| crystal | space group | system | functional | result |
|---|---|---|---|---|
| LiIrAg2H6 | P-3m1 | - | r²SCAN | E_f -0.11 eV atom⁻¹ |
| TiTa3Al2C2 | P3m1 | - | r²SCAN | interband imaginary permittivity ε″ at 3 eV 17; interband imaginary permittivity ε″ at 5 eV 10 |
| CaZnZr2N4 | Cmcm | temperature: 300 K | r²SCAN | median free path ℓ of the phonons that carry heat 3.2 nm; v_median of heat-carrying phonons 3.0 km s⁻¹; τ_median of heat-conducting phonons 1.2 ps |
| Bi2Se2S | R3m | - | r2SCAN+rVV10 and r2SCAN | band center of the strongest IR absorption 80 cm⁻¹; IIR of the strongest band 2077 km/mol; sum of IR intensities 3123 km/mol; ωLO,max 246 cm⁻¹ |